r2SCAN+rVV10 gives Cs2SiTeSe2 in C2/m a mean net atomic charge of Cs from Bader analysis of 0.79 e, a mean net atomic charge of Si from Bader analysis of 1.82 e, a mean net atomic charge of Te from Bader analysis of -0.90 e and a mean net atomic charge of Se from Bader analysis of -1.26 e.

r2SCAN+rVV10 predicts that Ba₃La₃MgSe₈ in R3̄m, rhombohedral has a mean net atomic charge of Ba from Bader analysis of 1.39 e, a mean net atomic charge of La from Bader analysis of 1.80 e, a mean net atomic charge of Mg from Bader analysis of 1.69 e and a mean net atomic charge of Se from Bader analysis of -1.41 e.

r2SCAN predicts that K₂RaTa₂O₇ in I4/mmm, tetragonal has a mean net atomic charge of K from Bader analysis of 0.85 e, a mean net atomic charge of Ra from Bader analysis of 1.61 e, a mean net atomic charge of Ta from Bader analysis of 2.96 e and a mean net atomic charge of O from Bader analysis of -1.32 e.

r2SCAN predicts that BaRhRuO₆ in P312, trigonal has a mean net atomic charge of Ba from Bader analysis of 1.71 e, a mean net atomic charge of Rh from Bader analysis of 1.75 e, a mean net atomic charge of Ru from Bader analysis of 2.18 e and a mean net atomic charge of O from Bader analysis of -0.94 e.

r2SCAN predicts that CaAu₅Zn in I4̄m2, tetragonal has a mean net atomic charge of Ca from Bader analysis of 1.49 e, a mean net atomic charge of Au from Bader analysis of -0.42 e and a mean net atomic charge of Zn from Bader analysis of 0.63 e.

r2SCAN+U gives Cs₂TlNpCl₆ in Pmmn, orthorhombic a mean net atomic charge of Cs from Bader analysis of 0.90 e, a mean net atomic charge of Tl from Bader analysis of 0.77 e, a mean net atomic charge of Np from Bader analysis of 2.09 e and a mean net atomic charge of Cl from Bader analysis of -0.78 e.

r2SCAN gives Zr₂Al₃ in P4/m, tetragonal a mean net atomic charge of Zr from Bader analysis of 0.83 e and a mean net atomic charge of Al from Bader analysis of -0.55 e.

r2SCAN gives CsAu(N3)4 in C2/c a mean net atomic charge of Cs from Bader analysis of 0.92 e, a mean net atomic charge of Au from Bader analysis of 1.00 e and a mean net atomic charge of N from Bader analysis of -0.16 e.

r2SCAN gives Ba₃InAlSi₂ in Imm2, orthorhombic a mean net atomic charge of Ba from Bader analysis of 1.18 e, a mean net atomic charge of In from Bader analysis of -0.75 e, a mean net atomic charge of Al from Bader analysis of 0.73 e and a mean net atomic charge of Si from Bader analysis of -1.76 e.

r2SCAN predicts that RhPtZnAl in F4̄3m, cubic has a mean net atomic charge of Rh from Bader analysis of -1.02 e, a mean net atomic charge of Pt from Bader analysis of -1.68 e, a mean net atomic charge of Zn from Bader analysis of 0.58 e and a mean net atomic charge of Al from Bader analysis of 2.12 e.

r2SCAN predicts that Ta2Ir2SnGe in Pm has a mean net atomic charge of Ta from Bader analysis of 1.55 e, a mean net atomic charge of Ir from Bader analysis of -1.78 e, a mean net atomic charge of Sn from Bader analysis of 0.38 e and a mean net atomic charge of Ge from Bader analysis of 0.07 e.

r2SCAN predicts that MnAu₄Ga in P1̄, triclinic has a mean net atomic charge of Mn from Bader analysis of 1.05 e, a mean net atomic charge of Au from Bader analysis of -0.44 e and a mean net atomic charge of Ga from Bader analysis of 0.71 e.

r2SCAN gives Mn2Pd7Au3 in Fmmm a mean net atomic charge of Mn from Bader analysis of 1.03 e, a mean net atomic charge of Pd from Bader analysis of -0.14 e and a mean net atomic charge of Au from Bader analysis of -0.36 e.

r2SCAN+rVV10 gives LaSb₂ in P2₁/c, monoclinic a mean net atomic charge of La from Bader analysis of 1.53 e and a mean net atomic charge of Sb from Bader analysis of -0.76 e.

r2SCAN predicts that YRuGa₃ in Pm3̄m, cubic has a mean net atomic charge of Y from Bader analysis of 1.61 e, a mean net atomic charge of Ru from Bader analysis of -1.02 e and a mean net atomic charge of Ga from Bader analysis of -0.20 e.

r2SCAN gives Sc₃RhO in I4/mcm, tetragonal a mean net atomic charge of Sc from Bader analysis of 1.47 e, a mean net atomic charge of Rh from Bader analysis of -2.87 e and a mean net atomic charge of O from Bader analysis of -1.54 e.

r2SCAN predicts that TiVFeRu in P4mm, tetragonal has a mean net atomic charge of Ti from Bader analysis of 1.33 e, a mean net atomic charge of V from Bader analysis of 0.96 e, a mean net atomic charge of Fe from Bader analysis of -0.92 e and a mean net atomic charge of Ru from Bader analysis of -1.36 e.

r2SCAN predicts that Ca₂Cu₃AuAs₄ in P4̄m2, tetragonal has a mean net atomic charge of Ca from Bader analysis of 1.46 e, a mean net atomic charge of Cu from Bader analysis of 0.07 e, a mean net atomic charge of Au from Bader analysis of -0.51 e and a mean net atomic charge of As from Bader analysis of -0.65 e.

r2SCAN+rVV10 predicts that Na₂AcPuSe₄ in P2/m, monoclinic has a mean net atomic charge of Na from Bader analysis of 0.86 e, a mean net atomic charge of Ac from Bader analysis of 1.97 e, a mean net atomic charge of Pu from Bader analysis of 1.75 e and a mean net atomic charge of Se from Bader analysis of -1.36 e.

r2SCAN+rVV10 gives Cs₃KI₄ in Cmmm, orthorhombic a mean net atomic charge of Cs from Bader analysis of 0.81 e, a mean net atomic charge of K from Bader analysis of 0.85 e and a mean net atomic charge of I from Bader analysis of -0.82 e.

r2SCAN+rVV10 predicts that Nb3Se2S4 in P3m1 has a mean net atomic charge of Nb from Bader analysis of 1.67 e, a mean net atomic charge of Se from Bader analysis of -0.73 e and a mean net atomic charge of S from Bader analysis of -0.88 e.

r2SCAN gives CrCoPt₂ in I4/mmm, tetragonal a mean net atomic charge of Cr from Bader analysis of 1.09 e, a mean net atomic charge of Co from Bader analysis of 0.44 e and a mean net atomic charge of Pt from Bader analysis of -0.77 e.

r2SCAN+rVV10 gives CsAsSe3 in P21 a mean net atomic charge of Cs from Bader analysis of 0.80 e, a mean net atomic charge of As from Bader analysis of 0.43 e and a mean net atomic charge of Se from Bader analysis of -0.41 e.

r2SCAN gives Hf₂RhGe₂ in P4/mbm, tetragonal a mean net atomic charge of Hf from Bader analysis of 1.47 e, a mean net atomic charge of Rh from Bader analysis of -1.07 e and a mean net atomic charge of Ge from Bader analysis of -0.93 e.